| Compound | Space group | Case | Functional | Remark | Result |
|---|---|---|---|---|---|
| Bi2Nb3Se6 | P63/mcm, #193 | - | r2SCAN+rVV10 | - | minimum Nb–Se interatomic distance 2.59 Å; minimum Bi–Se interatomic distance 2.91 Å |
| a-O66.67Ti33.33 | - | iridium replacing titanium (IrTi), arithmetic mean over sites | HSE06 | this method failed its lab check; a learned potential made the glass | charge-state transition level (+/0) referenced to the VBM 2.01 eV; charge-state transition level (+/0) under the CBM 2.23 eV; charge-state transition level (0/-) referenced to the VBM 2.37 eV; charge-state transition level (0/-) under the CBM 1.87 eV; charge-state transition level (-/2-) referenced to the VBM 3.56 eV; charge-state transition level (-/2-) under the CBM 0.68 eV |
| paramontroseite vanadium dioxide | Pnma, #62 | - | r2SCAN+U | - | CBM effective mass 3.00 m_e |
| Ag4PbMg13In2Te20 | I-4, #82 | - | r2SCANh | - | net magnetic moment μ 0.0 μB/atom |
| vanadyl molybdate | P4/n, #85 | T = 300 K | r2SCAN+U+rVV10 | - | lattice thermal conductivity 5.7 W/m·K; isotopically pure lattice thermal conductivity 5.8 W/m·K; polycrystalline lattice thermal conductivity (100 nm grain size) 4.1 W/m·K; lattice contribution to the thermal diffusivity 2.4 mm²/s; volumetric heat capacity at constant volume 2.37 MJ/(m³ K); specific-heat-weighted anharmonic phonon linewidth in percent of frequency 1.8 |
| Sr2IrPt3Sn4 | P-4m2, #115 | - | r2SCAN | - | unscreened plasma energy of the conduction electrons 4.10 eV; smallest eigenvalue of the unscreened plasma frequency tensor 1.95 eV; energy of the lowest plasmon mode 12.56 eV; plasmonic figure of merit −ε′/ε″ at 633 nm 0.63; percentage of solar radiation absorbed by an opaque slab 38 %; luminous transmittance of a 10 nm thick film 36 % |
| Y3RuI3 | P21/m | - | r2SCAN+rVV10 | metallic, and in good metals electrons carry most of the heat | B/G 1.61; compressional wave velocity 3.15 km s⁻¹; transverse sound velocity 1.84 km s⁻¹; mean acoustic wave velocity 2.04 km s⁻¹; Debye temp. 192 K; glass limit of κ_lat 0.38 W/m·K |
| C3H3O3N2Br | P21/m | - | r2SCAN+rVV10 | - | compression modulus 14 GPa |